First-principles data

Q: What does r2SCAN+rVV10 give for triclinic C7H7NO5U [P-1]?
A: The second-order elastic constant C45 is 2.8 GPa, the second-order elastic constant C46 is 2.3 GPa and the second-order elastic constant C56 is 4.9 GPa.

Task: estimate the HSE06 result for monoclinic Lu12RuTa3O28 [C2].
Answer: calculated band-gap energy 2.69 eV

Task: estimate the r2SCAN result for a random alloy of LaRh1.5Co0.5Ge2 [I4/mmm].
Answer: average Rh–Ge bond length 2.46 Å and average Co–Ge bond length 2.38 Å

Q: What does the study of adsorption in HSE06 (starting from r2SCAN's structures) give for the chalcopyrite copper gallium telluride(110) surface?
A: The energy of adsorption of CO from the Heyd–Scuseria–Ernzerhof (HSE06) functional is -0.47 eV.

Task: estimate the LDA result for monoclinic ordered CaSn2Se1.5S1.5 [P2/c] (2/2 superlattice) (remark: doubtful: the gap is so narrow that the bands may be inverted).
Answer: average electron effective mass 0.14 mₑ

Q: What does PBEsol give for neutral H in an interstitial position in tetragonal MgCu2O4 [I41/amd] (supercell of 28 atoms) (remark: doubtful)?
A: The net μ_spin per cell is 0.302 Bohr magnetons and the maximum local spin moment is 0.052 Bohr magnetons.

Task: estimate the r2SCAN result for orthorhombic SrAuGa2Al [Imm2].
Answer: ε_2 at 0.5 eV excluding the intraband (Drude) term 34, ε_2 at 0.75 eV excluding the intraband (Drude) term 21, ε_2 at 1 eV excluding the intraband (Drude) term 19, ε_2 at 1.25 eV excluding the intraband (Drude) term 19, ε_2 at 1.5 eV excluding the intraband (Drude) term 22 and ε_2 at 2 eV excluding the intraband (Drude) term 22

Q: What does PBE give for CaCl2-type calcium bromide [Pnnm]?
A: The E_form is -2.05 eV atom⁻¹.
As measured, CaBr2 (Pnnm) has a formation enthalpy of -161.3 kcal/mol.

Task: estimate the r2SCAN+rVV10 result for triclinic C14H10Hg2S2 [P-1].
Answer: calculated band-gap energy 1.81 eV

Q: What does PET-MAD-S 1.6 (machine-learned potential) give for the rhombohedral ordered W1.5Mo1.5Al(10-10) surface [R32] (6.0 Å thick layer)?
A: The E_surf is 3.16 J m⁻².

Task: estimate the r2SCAN result for the triclinic Ge2O3F2(01-1) surface [P-1] (top layer F (out of OF2), then half a plane of Ge, OF (out of OF2) and O).
Answer: mean in-plane tensile surface stress -3.1 N/m

Task: estimate the r2SCAN result for tetragonal La2Pd4InGe3 [P-4m2].
Answer: average net Bader charge per La atom 1.62 e, average net Bader charge per Pd atom -0.78 e, average net Bader charge per In atom 0.33 e and average net Bader charge per Ge atom -0.15 e

Task: estimate the HSE06 with spin-orbit coupling where it matters, at 300 K result for Sr(N3)2 [Fddd].
Answer: HSE06 hole DOS mass 17.63 mₑ

Task: estimate the r2SCAN+rVV10 result for SnSe (100) [Pnma] grown on cubic Na2Se (111).
Answer: ideal work of separation 0.353 J m⁻², shortest interfacial contact distance 3.08 Å and dipole potential step across the interface 0.914 eV

Task: estimate the HSE06 with spin–orbit coupling result for conduction electrons in trigonal ordered Cd0.25Zn0.75O [P3m1].
Answer: peak thermoelectric power factor per relaxation time at room temperature 2.0 ×10¹⁰ W/(m K² s), peak thermoelectric power factor per relaxation time at 600 K 5.3 ×10¹⁰ W/(m K² s) and peak thermoelectric power factor per relaxation time at 900 K 9.4 ×10¹⁰ W/(m K² s)

Q: What does r2SCAN+rVV10 give for KCrP2SeS6 [C2]?
A: The energy above the ground-state hull is 1 meV per atom, the cohesion energy is 3.68 eV atom⁻¹ and the mass per unit volume is 2.69 g/cc.